LAK run on NaAgCd₄Ga₂Se₈ (Pm, monoclinic) (remark: doubtful: it includes the strain energy of another functional's geometry) finished: energy of mixing from AgCd2GaSe4 and NaCd2GaSe4 in the Pmn21 structure = 0.392 meV/atom